Simulation summary

* La6GaSn2 (P-62m): DFT (r2SCAN) ΔE_hull 0.0 meV atom⁻¹, atomisation energy per atom 4.34 eV/atom, D(EF) 0.69 per eV per atom, band value of the electronic specific heat coefficient 14.67 mJ/(mol K²), crystal density 6.27 g cm⁻³, formation energy per atom including spin-orbit coupling -0.687 eV/atom